Simulation summary

crystal & symmetry & system & theory & remark & vacuum work function [eV] \\
\hline
VFeB & P-62m & (11-21) surface, ending in FeB over V & r2SCAN & - & 4.65 \\
PdAuF₄(001) slab & #15 & terminated by half a plane of Au over F & r2SCAN & - & 6.60 \\
BaSr2Ag6 & P6/mmm & (10-10) surface, 7.1 Å film & HSE06 & doubtful & 3.25 \\
CePt₂In₆Sn(116) slab & #139 & - & RPBE & - & 3.88 \\
PaOs3B & Pm-3m & (221) surface & r2SCAN & - & 4.43 \\
Hf₃Fe₂Si₃(010) slab & #63 & spin-unpolarized & PBEsol & - & 3.79 \\
Pd₅Ga₃(010) slab & #55 & terminated by half a plane of Pd over Ga & r2SCAN & - & 4.56 \\
Mg₂Zr(001) slab & #12 & - & r2SCAN & - & 3.70 \\
Ge₃Se₄(201) slab & #12 & - & r2SCAN+rVV10 & - & 4.95 \\
GaMo4Te4Se4 & F-43m & (111) surface, ending in Ga over Se & r2SCAN & - & 5.26 \\
SrRu₂SiP(101) slab & #107 & terminated by half a plane of Sr over Ru and P & r2SCAN & - & 2.81 \\
TaRuCo₂(100) slab & #139 & slab thickness = 3.7 Å & v2-sregTM & doubtful & 4.22 \\
HfBeSi(10-12) slab & #194 & - & r2SCAN & - & 4.52 \\
NiV₄S₈(001) slab & #12 & terminated by S over S and 2 V & r2SCAN & - & 5.98 \\
RhAuGa₃(110) slab & #12 & slab thickness = 13.1 Å & PBEsol & - & 4.59 \\
Ni₄Zn₃Ge(100) slab & #139 & slab thickness = 7.7 Å & PBEsol & - & 4.73 \\